Calculated properties

crystal	method	remark	result	observed
a-CaO in contact with GaN	r²SCAN with hybrid band edges	a learned potential made the glass	ΔEv (barrier for holes) 0.582 eV	the interface of GaN with CaO: valence band offset 1 eV (GaN's edge is the higher, film, XPS)
largely disordered SrTl on amorphous HfO2	r²SCAN with HSE06 band edges	a learned potential made the glass; doubtful	φBp 4.576 eV	-
Tc3Os on amorphous Al2O3	r²SCAN with HSE06 band edges	a learned potential made the glass; doubtful	φBp 4.218 eV	-
a-Hf0.6La0.4O1.8 in contact with GaN	r²SCAN with hybrid band edges	a learned potential made the glass	ΔEv (barrier for holes) 0.952 eV	-
a-ZrO2 in contact with Si(100)	r²SCAN with dielectric-dependent hybrid r²SCAN band edges	a learned potential made the glass; this method failed its lab check	ΔEv (barrier for holes) 3.56 eV; barrier from the valence band of Si to the conduction band of ZrO2 2.31 eV	the interface of Si with ZrO2: valence band offset 3.1 eV (Si's edge is the higher, photoemission)
amorphous P2Zr2O9 on GaN	r²SCAN with hybrid band edges	a learned potential made the glass	ΔEv (barrier for holes) 1.594 eV	-
α-Co2Si(001)/sillenite-type Bi12SiO20(110) interface	r²SCAN+rVV10 with HSE06 band edges	this method failed a lab check: a barrier's change between two metals on one substrate	φBp 2.12 eV	-
crystalline NbWC2 on amorphous Al2O3 with 7 O/nm² between them	r²SCAN with HSE06 band edges	a learned potential made the glass; doubtful	φBp 3.463 eV	-
crystalline ScTaN2 gate electrode on a-Al2O3, interfacial oxygen 4.5 nm⁻²	r²SCAN with HSE06 band edges	a learned potential made the glass; doubtful	φBp 3.423 eV	-
AuHf gate electrode on a-SiO2	r²SCAN with HSE06 band edges	a learned potential made the glass; doubtful	φBp 5.06 eV	-
hexagonal Tc(10-10)/cubic PbS(100) interface	r²SCAN+rVV10 with HSE06 band edges	this method failed a lab check: a barrier's change between two metals on one substrate	φBp 0.18 eV	-
crystalline HfWN2 gate electrode on a-HfO2, interfacial oxygen 2 nm⁻²	r²SCAN with HSE06 band edges	a learned potential made the glass; doubtful	φBp 3.996 eV	-
crystalline Zr3Hf gate electrode on a-ZrO2, interfacial oxygen 4.5 nm⁻²	r²SCAN with HSE06 band edges	a learned potential made the glass; doubtful	φBp 4.383 eV	-
a-Ga0.9Ba0.1O1.45 in contact with 4H-SiC	r²SCAN with hybrid band edges	a learned potential made the glass	ΔEv (barrier for holes) 2.56 eV	-
Zn3Lu gate electrode on a-HfO2	r²SCAN with HSE06 band edges	a learned potential made the glass; doubtful	φBp 4.428 eV	-
crystalline NiRe gate electrode on a-ZrO2, interfacial oxygen 7 nm⁻²	r²SCAN with HSE06 band edges	a learned potential made the glass; doubtful	φBp 2.92 eV	-
crystalline Pt3Sc gate electrode on a-Al2O3	r²SCAN with HSE06 band edges	a learned potential made the glass; doubtful	φBp 3.662 eV	-
largely disordered AlPb gate electrode on a-Al2O3, interfacial oxygen 4.5 nm⁻²	r²SCAN with HSE06 band edges	a learned potential made the glass; doubtful	φBp 4.003 eV	-
crystalline Ta3ZrC4 gate electrode on a-HfO2, interfacial oxygen 2 nm⁻²	r²SCAN with HSE06 band edges	a learned potential made the glass; doubtful	φBp 3.223 eV	-
monolayer PbI2 on Ag(100)	r²SCAN+rVV10 with HSE06 band edges	this method failed a lab check: a barrier's change between two contacts, against spectra	φBp 2.848 eV	-
crystalline Ni3Ta gate electrode on a-HfO2, interfacial oxygen 7 nm⁻²	r²SCAN with HSE06 band edges	a learned potential made the glass; doubtful	φBp 3.343 eV	-
crystalline W3MoC4 gate electrode on a-Al2O3, interfacial oxygen 4.5 nm⁻²	r²SCAN with HSE06 band edges	a learned potential made the glass; doubtful	φBp 2.364 eV	-
amorphous Si0.7P0.3O1.84N0.2 on GaN	r²SCAN with hybrid band edges	a learned potential made the glass	ΔEv (barrier for holes) 1.30 eV	-
crystalline CdRh on amorphous HfO2	r²SCAN with HSE06 band edges	a learned potential made the glass; doubtful	φBp 3.306 eV	-